Compound & Space group & Functional & Result \\
\hline
Nb$_{3}$HTe$_{2}$ & Imm2 & r2SCAN+rVV10 & unit cell volume 232.7 Å³; number of atoms in the cell 12 \\
SrAg$_{2}$Se$_{2}$ & I4/mmm & MS0 & volume of the conventional unit cell 233.8 Å³; number of atoms in the cell 10 \\
NbRu$_{2}$Mo$_{5}$ & I4/mmm & r²SCAN & unit cell volume (16 atoms) 246.5 Å³ \\
gallium antimonide & - & HSE06 & unit cell volume (8 atoms) 231.0 Å³ \\
ThSi2-type barium digermanide & I4$_{1}$/amd & r²SCAN & cell volume V 341.4 Å³; number of formula units Z 4 \\
KTlS & P3m1 & N12 & unit cell volume (Z = 1) 97.23 Å³ \\
La2Ni4CuGa3 & P-4m2 & r²SCAN & volume of the conventional unit cell 170.6 Å³; number of atoms in the cell 10 \\
Zn$_{2}$Ge$_{2}$As$_{3}$P & C2 & MACE-MPA-0 (machine-learned potential) & unit cell volume 362.3 Å³; number of formula units Z 2; volume per atom 22.64 Å³ \\
Zr$_{5}$W & C2/m & GGA-PBEsol & unit cell volume 250.8 Å³; number of formula units Z 2 \\
BiPdSe & F$\bar{4}$3m & r2SCAN+rVV10 & cell volume 278.8 Å³; number of formula units Z 4 \\
MgAlGaHfO$_{6}$ & R3 & r²SCAN & volume of the conventional unit cell (hexagonal axes) 302.5 Å³; number of atoms in the cell 30 \\
Sb4Se3Te3 & C2/m & GGA-PBEsol & unit cell volume (20 atoms) 578.6 Å³; volume per atom 28.93 Å³ \\
ordered Sn$_{0.4}$Ge$_{0.6}$ & R3m & HSE06 & cell volume (hexagonal axes, 30 atoms) 828.9 Å³ \\
MoAu$_{7}$ & Fm$\bar{3}$m & GGA-PBEsol & conventional cell volume 546.6 Å³; number of formula units Z 4 \\
ordered YPTe$_{0.5}$Se$_{0.5}$ & P$\bar{1}$ & GGA-PBEsol & unit cell volume 261.7 Å³; number of atoms in the cell 12 \\
TiAuZn2 & P4/mmm & vdW-DF3-opt1 & unit-cell volume (4 atoms) 61.29 Å³; volume per atom 15.32 Å³ \\
MgZnO$_{2}$ & Pmn2$_{1}$ & rigid-ion Morse (force field) & volume of the conventional unit cell 189.5 Å³; number of formula units Z 4 \\
bismuth oxyselenide & Fmmm & rev-vdW-DF2 & volume of the conventional unit cell (20 atoms) 374.7 Å³ \\
CaCdPH & P6$_{3}$mc & r²SCAN & volume of the unit cell 152.7 Å³; number of formula units Z 2 \\
ordered Sn$_{0.2}$Si$_{0.3}$Ge$_{0.5}$ & Imm2 & GGA-PBE & unit cell volume 496.4 Å³; number of atoms in the cell 20 \\
Sc$_{4}$CSe$_{3}$ & Cmmm & r²SCAN & unit cell volume 295.3 Å³; number of formula units Z 2; volume per atom 18.46 Å³ \\
Ti$_{2}$Si & P4/nmm & PET-OMat-S (machine-learned potential) & volume of the conventional unit cell 94.57 Å³; number of atoms in the cell 6 \\
C13H16N4O4S & P-1 & r2SCAN+rVV10 & unit cell volume 715.2 Å³; number of formula units Z 2; volume per atom 9.410 Å³ \\
niobium pentoxide & Cmcm & rev-vdW-DF2 & conventional cell volume 399.1 Å³; number of formula units Z 4; volume per atom 14.25 Å³ \\
Ir$_{4}$Al$_{5}$ & P$\bar{1}$ & BEEF-vdW & conventional cell volume 131.7 Å³; number of atoms in the cell 9 \\
SrPd5Sb3 & Cmcm & r²SCAN & unit cell volume (36 atoms) 765.4 Å³ \\
CdBe$_{3}$Se$_{2}$Te$_{2}$ & R3m & MACE-MPA-0 (machine-learned potential) & unit cell volume (hexagonal axes) 555.8 Å³; number of atoms in the cell 24 \\
TiGeO4 & Pmn21 & MACE-MPA-0 (machine-learned potential) & volume of the conventional unit cell (12 atoms) 122.6 Å³ \\
Ta$_{7}$W$_{5}$ & P4/mmm & r²SCAN & unit cell volume (12 atoms) 203.6 Å³ \\
CaAg$_{2}$Sn & Pmmn & r²SCAN & volume of the unit cell 181.5 Å³; number of formula units Z 2; volume per atom 22.69 Å³ \\
MgV$_{3}$O$_{8}$ & Cm & r2SCAN+U & unit cell volume (24 atoms) 274.3 Å³ \\
CsCuF$_{4}$ & I4/mcm & r2SCAN+rVV10 & unit cell volume (24 atoms) 445.7 Å³ \\